DFT results

Task: estimate the DFT-r2SCAN result for lanthanum rhodium iridium oxide (LaRhIrO$_6$) (P$\bar{3}$1c).
Answer: cell volume V 243.0 Å³ and number of formula units Z 2

Task: estimate the DFT-PBEsol result for titanium niobium oxide (TiNbO$_4$) (Cmmm).
Answer: cell volume V 132.2 Å³ and number of atoms in the cell 12

Task: estimate the DFT-PBEsol result for ordered ZnS$_{0.5}$Se$_{0.5}$ (P6$_3$mc).
Answer: cell volume V 166.0 Å³ and number of atoms in the cell 8

Q: What does r2SCAN+rVV10 give for InScBrI$_3$ (P1)?
A: The cell volume V (6 atoms) is 235.5 Å³.

Q: What does DFT-r2SCAN give for YMg$_2$Ni intermetallic (Cmcm)?
A: The cell volume V is 346.9 Å³ and the number of formula units Z is 4.

Task: estimate the PET-MAD-S 1.6+D3(BJ) (machine-learned potential) result for C$_4$H$_5$IN$_2$O (P$\bar{1}$).
Answer: cell volume V (Z = 2) 304.2 Å³ and volume per atom 11.70 Å³

Q: What does DFT-r2SCAN give for NbFe4 (I4/mmm)?
A: The cell volume V (Z = 2) is 129.5 Å³.

Task: estimate the DFT-r2SCAN result for magnesium zinc cadmium selenide (Mg$_3$Zn$_5$CdSe$_9$) (P31m).
Answer: cell volume V (18 atoms) 440.7 Å³